Simulation summary

Nb₂TaSi₆ (C222, #21)
functional: r2SCAN
magnitude of CQ(Nb): 19.7 MHz
highest pure quadrupole resonance frequency of niobium: 3.01 MHz